{"compound": "K2PdCl4", "space_group": "P4/mmm", "method": "r2SCAN+SOC", "electrical conductivity per relaxation time σ/τ of the undoped material at 900 K [×10¹⁸ per Ω m s]": 0.00064}
{"compound": "Cu2SiSe3", "space_group": "Cc", "method": "HSE06+SOC", "electrical conductivity per relaxation time σ/τ of the undoped material at 900 K [×10¹⁸ per Ω m s]": 0.0011}
{"compound": "PrBi2O4Br", "space_group": "P4/mmm", "method": "r2SCAN+SOC", "electrical conductivity per relaxation time σ/τ of the undoped material at 900 K [×10¹⁸ per Ω m s]": 0.0010}
{"compound": "ordered Hf0.5Ti0.5S2", "space_group": "No. 12", "method": "r2SCAN+SOC", "remark": "The undoped crystal's own electrons and holes change the coefficient by 10 μV/K or more up to 10¹⁸ per cm³ at 600 K and up to 10¹⁹ at 900 K, and the second set's often at heavier doping and lower temperature too. Those values hang on the gap, and on giving electrons and holes the same relaxation time. r2SCAN usually makes a gap too narrow. HSE06 gives these bands a gap of 1.09 eV", "electrical conductivity per relaxation time σ/τ of the undoped material at room temperature [×10¹⁸ per Ω m s]": 0.00010, "electrical conductivity per relaxation time σ/τ of the undoped material at 600 K [×10¹⁸ per Ω m s]": 0.067, "electrical conductivity per relaxation time σ/τ of the undoped material at 900 K [×10¹⁸ per Ω m s]": 0.75}
{"compound": "L12 Ir3Ta", "space_group": "No. 221", "method": "r2SCAN+SOC", "remark": "The undoped crystal's own electrons and holes change the coefficient by 10 μV/K or more up to 10²¹ per cm³ at 300 K, up to 10²¹ at 600 K and up to 10²¹ at 900 K, and the second set's often at heavier doping and lower temperature too. Those values, of which some even have their sign reversed, hang on the overlap, and on giving electrons and holes the same relaxation time", "electrical conductivity per relaxation time σ/τ of the undoped material at room temperature [×10¹⁸ per Ω m s]": 520, "electrical conductivity per relaxation time σ/τ of the undoped material at 600 K [×10¹⁸ per Ω m s]": 520, "electrical conductivity per relaxation time σ/τ of the undoped material at 900 K [×10¹⁸ per Ω m s]": 520}
{"compound": "Mg2HgZnSe4", "space_group": "I-42m", "method": "r2SCAN+SOC", "ratio of a-axis electrical conductivity to relaxation time at 900 K without doping [×10¹⁸ per Ω m s]": 0.00041, "conductivity-to-relaxation-time ratio (undoped, c direction, 900 K) [×10¹⁸ per Ω m s]": 0.00033}
{"compound": "molybdenum sulfide selenide (MoSeS)", "space_group": "No. 187", "method": "HSE06+SOC", "ratio of a-axis electrical conductivity to relaxation time at 600 K without doping [×10¹⁸ per Ω m s]": 0.0013, "ratio of a-axis electrical conductivity to relaxation time at 900 K without doping [×10¹⁸ per Ω m s]": 0.044, "conductivity-to-relaxation-time ratio (undoped, c direction, 600 K) [×10¹⁸ per Ω m s]": 0.00012, "conductivity-to-relaxation-time ratio (undoped, c direction, 900 K) [×10¹⁸ per Ω m s]": 0.0044}
{"compound": "monoclinic lanthanum disulfide", "method": "HSE06+SOC", "electrical conductivity per relaxation time σ/τ of the undoped material at 900 K [×10¹⁸ per Ω m s]": 0.0022}
{"compound": "Ca3SiO", "space_group": "Pnma", "method": "r2SCAN+SOC", "remark": "The undoped crystal's own electrons and holes change the coefficient by 10 μV/K or more up to 10¹⁸ per cm³ at 600 K and up to 10¹⁹ at 900 K, and the second set's often at heavier doping and lower temperature too. Those values hang on the gap, and on giving electrons and holes the same relaxation time. r2SCAN usually makes a gap too narrow. HSE06 gives these bands a gap of 0.62 eV", "ratio of a-axis electrical conductivity to relaxation time at room temperature without doping [×10¹⁸ per Ω m s]": 0.0029, "ratio of a-axis electrical conductivity to relaxation time at 600 K without doping [×10¹⁸ per Ω m s]": 0.21, "ratio of a-axis electrical conductivity to relaxation time at 900 K without doping [×10¹⁸ per Ω m s]": 1.1}
{"compound": "AlIn3Cu4Se8", "space_group": "No. 1", "method": "HSE06+SOC", "electrical conductivity per relaxation time σ/τ of the undoped material at 600 K [×10¹⁸ per Ω m s]": 0.00022, "electrical conductivity per relaxation time σ/τ of the undoped material at 900 K [×10¹⁸ per Ω m s]": 0.011}
{"compound": "NiTaP", "space_group": "No. 62", "method": "r2SCAN+SOC", "remark": "The undoped crystal's own electrons and holes change the coefficient by 10 μV/K or more up to 10²¹ per cm³ at 300 K, up to 10²¹ at 600 K and up to 10²¹ at 900 K, and the second set's often at heavier doping and lower temperature too. Those values hang on the overlap, and on giving electrons and holes the same relaxation time. r2SCAN can close a real gap. HSE06 gives these bands no gap", "conductivity-to-relaxation-time ratio (undoped, c direction, 300 K) [×10¹⁸ per Ω m s]": 59, "conductivity-to-relaxation-time ratio (undoped, c direction, 600 K) [×10¹⁸ per Ω m s]": 75, "conductivity-to-relaxation-time ratio (undoped, c direction, 900 K) [×10¹⁸ per Ω m s]": 95}
{"compound": "ordered Ga0.5Al0.5Te", "space_group": "No. 187", "method": "r2SCAN+SOC", "remark": "The undoped crystal's own electrons and holes change the coefficient by 10 μV/K or more up to 10¹⁸ per cm³ at 900 K, and the second set's often at heavier doping and lower temperature too. Those values hang on the gap, and on giving electrons and holes the same relaxation time. r2SCAN usually makes a gap too narrow. HSE06 gives these bands a gap of 1.10 eV", "ratio of a-axis electrical conductivity to relaxation time at 600 K without doping [×10¹⁸ per Ω m s]": 0.0030, "ratio of a-axis electrical conductivity to relaxation time at 900 K without doping [×10¹⁸ per Ω m s]": 0.065, "conductivity-to-relaxation-time ratio (undoped, c direction, 600 K) [×10¹⁸ per Ω m s]": 0.0047, "conductivity-to-relaxation-time ratio (undoped, c direction, 900 K) [×10¹⁸ per Ω m s]": 0.089}
{"compound": "AlY3C", "space_group": "No. 221", "method": "r2SCAN+SOC", "remark": "The undoped crystal's own electrons and holes change the coefficient by 10 μV/K or more up to 10²⁰ per cm³ at 300 K, up to 10²¹ at 600 K and up to 10²¹ at 900 K, and the second set's often at heavier doping and lower temperature too. Those values, of which some even have their sign reversed, hang on the overlap, and on giving electrons and holes the same relaxation time. r2SCAN can close a real gap. HSE06 gives these bands no gap", "electrical conductivity per relaxation time σ/τ of the undoped material at room temperature [×10¹⁸ per Ω m s]": 12, "electrical conductivity per relaxation time σ/τ of the undoped material at 600 K [×10¹⁸ per Ω m s]": 16, "electrical conductivity per relaxation time σ/τ of the undoped material at 900 K [×10¹⁸ per Ω m s]": 22}
{"compound": "ordered In0.75Al0.25N", "space_group": "No. 8", "method": "r2SCAN+SOC", "remark": "The undoped crystal's own electrons and holes change the coefficient by 10 μV/K or more up to 10¹⁹ per cm³ at 900 K, and the second set's often at heavier doping and lower temperature too. Those values, of which some even have their sign reversed, hang on the gap, and on giving electrons and holes the same relaxation time. r2SCAN usually makes a gap too narrow. HSE06 gives these bands a gap of 1.42 eV", "conductivity-to-relaxation-time ratio (undoped, most conductive direction, 600 K) [×10¹⁸ per Ω m s]": 0.0047, "conductivity-to-relaxation-time ratio (undoped, most conductive direction, 900 K) [×10¹⁸ per Ω m s]": 0.094, "undoped σ/τ along the second-best conducting axis at 600 K [×10¹⁸ per Ω m s]": 0.0041, "undoped σ/τ along the second-best conducting axis at 900 K [×10¹⁸ per Ω m s]": 0.087, "undoped electrical conductivity normalised by relaxation time τ (third principal axis, 600 K) [×10¹⁸ per Ω m s]": 0.0038, "undoped electrical conductivity normalised by relaxation time τ (third principal axis, 900 K) [×10¹⁸ per Ω m s]": 0.081}
{"compound": "wurtzite InP", "space_group": "P63mc", "method": "HSE06+SOC", "electrical conductivity per relaxation time σ/τ of the undoped material at 900 K [×10¹⁸ per Ω m s]": 0.00050}
{"compound": "TiLa2BaN4", "space_group": "No. 63", "method": "r2SCAN+SOC", "remark": "The undoped crystal's own electrons and holes change the coefficient by 10 μV/K or more up to 10¹⁸ per cm³ at 900 K, and the second set's often at heavier doping and lower temperature too. Those values hang on the gap, and on giving electrons and holes the same relaxation time. r2SCAN usually makes a gap too narrow. HSE06 gives these bands a gap of 1.95 eV", "electrical conductivity per relaxation time σ/τ of the undoped material at 900 K [×10¹⁸ per Ω m s]": 0.0047}
{"compound": "ordered Hf0.5Ti0.5Se2", "space_group": "No. 10", "method": "HSE06+SOC", "undoped electrical conductivity normalised by relaxation time τ (third principal axis, 300 K) [×10¹⁸ per Ω m s]": 0.0019, "undoped electrical conductivity normalised by relaxation time τ (third principal axis, 600 K) [×10¹⁸ per Ω m s]": 0.10, "undoped electrical conductivity normalised by relaxation time τ (third principal axis, 900 K) [×10¹⁸ per Ω m s]": 0.60}
{"compound": "MgHgS2", "space_group": "P3m1", "method": "HSE06+SOC", "electrical conductivity per relaxation time σ/τ of the undoped material at 900 K [×10¹⁸ per Ω m s]": 0.00016}
{"compound": "Nb3TeCl7", "space_group": "No. 164", "method": "HSE06+SOC", "remark": "The electrons are so heavy that they may hop rather than move in bands, which the calculation assumes", "electrical conductivity per relaxation time σ/τ of the undoped material at 900 K [×10¹⁸ per Ω m s]": 0.00046}
{"compound": "CdNaSb", "space_group": "No. 62", "method": "HSE06+SOC", "ratio of a-axis electrical conductivity to relaxation time at room temperature without doping [×10¹⁸ per Ω m s]": 0.00014, "ratio of a-axis electrical conductivity to relaxation time at 600 K without doping [×10¹⁸ per Ω m s]": 0.027, "ratio of a-axis electrical conductivity to relaxation time at 900 K without doping [×10¹⁸ per Ω m s]": 0.22, "undoped electrical conductivity over relaxation time along the b axis at room temperature [×10¹⁸ per Ω m s]": 0.00039, "undoped electrical conductivity over relaxation time along the b axis at 600 K [×10¹⁸ per Ω m s]": 0.083, "undoped electrical conductivity over relaxation time along the b axis at 900 K [×10¹⁸ per Ω m s]": 0.64}
{"compound": "YbCdGe", "space_group": "P-62m", "method": "r2SCAN+SOC", "remark": "The undoped crystal's own electrons and holes change the coefficient by 10 μV/K or more up to 10²¹ per cm³ at 300 K, up to 10²¹ at 600 K and up to 10²¹ at 900 K, and the second set's often at heavier doping and lower temperature too. Those values, of which some even have their sign reversed, hang on the overlap, and on giving electrons and holes the same relaxation time. r2SCAN can close a real gap", "ratio of a-axis electrical conductivity to relaxation time at room temperature without doping [×10¹⁸ per Ω m s]": 13, "ratio of a-axis electrical conductivity to relaxation time at 600 K without doping [×10¹⁸ per Ω m s]": 45, "ratio of a-axis electrical conductivity to relaxation time at 900 K without doping [×10¹⁸ per Ω m s]": 76, "conductivity-to-relaxation-time ratio (undoped, c direction, 300 K) [×10¹⁸ per Ω m s]": 26, "conductivity-to-relaxation-time ratio (undoped, c direction, 600 K) [×10¹⁸ per Ω m s]": 69, "conductivity-to-relaxation-time ratio (undoped, c direction, 900 K) [×10¹⁸ per Ω m s]": 110}
{"compound": "Al2Te5", "space_group": "No. 87", "method": "r2SCAN+SOC", "remark": "The undoped crystal's own electrons and holes change the coefficient by 10 μV/K or more up to 10¹⁸ per cm³ at 900 K, and the second set's often at heavier doping and lower temperature too. Those values hang on the gap, and on giving electrons and holes the same relaxation time. r2SCAN usually makes a gap too narrow. HSE06 gives these bands a gap of 1.58 eV", "ratio of a-axis electrical conductivity to relaxation time at 900 K without doping [×10¹⁸ per Ω m s]": 0.0058, "conductivity-to-relaxation-time ratio (undoped, c direction, 900 K) [×10¹⁸ per Ω m s]": 0.0023}
{"compound": "CuP10", "space_group": "No. 2", "method": "HSE06+SOC", "conductivity-to-relaxation-time ratio (undoped, most conductive direction, 900 K) [×10¹⁸ per Ω m s]": 0.00076, "undoped σ/τ along the second-best conducting axis at 900 K [×10¹⁸ per Ω m s]": 0.00036, "undoped electrical conductivity normalised by relaxation time τ (third principal axis, 900 K) [×10¹⁸ per Ω m s]": 0.00014}
{"compound": "Cu2ZnSnTe2Se2", "space_group": "C2", "method": "r2SCAN+SOC", "remark": "The undoped crystal's own electrons and holes change the coefficient by 10 μV/K or more up to 10¹⁹ per cm³ at 300 K, up to 10²⁰ at 600 K and up to 10²⁰ at 900 K, and the second set's often at heavier doping and lower temperature too. Those values, of which some even have their sign reversed, hang on the gap, and on giving electrons and holes the same relaxation time. r2SCAN usually makes a gap too narrow. HSE06 gives these bands a gap of 0.50 eV", "electrical conductivity per relaxation time σ/τ of the undoped material at room temperature [×10¹⁸ per Ω m s]": 0.63, "electrical conductivity per relaxation time σ/τ of the undoped material at 600 K [×10¹⁸ per Ω m s]": 2.6, "electrical conductivity per relaxation time σ/τ of the undoped material at 900 K [×10¹⁸ per Ω m s]": 5.6}